Ni6SiGe (space group Fm-3m) by RPA@r²SCAN → energy relative to the composition-weighted average of Ni₃Si and Ni₃Ge in their Pm3̄m forms 19.83 meV/atom